compound; space group; functional; cell volume (Z = 1) [Å³]; volume per atom [Å³]
Cs3NbAl2C3; P-62m, No. 189; SevenNet-l3i5 (machine-learned potential); 202.9; 22.54